First-principles data

Calculations on La6ZnAl3 in P21/m with r2SCAN yield a ΔE_hull of 48 meV/atom, an E_coh per atom of 3.89 eV atom⁻¹, a N(E_F) of 0.79 per eV per atom, an unenhanced Sommerfeld coefficient γ of 18.7 mJ/(mol K²) and a density of 5.66 g/cm³.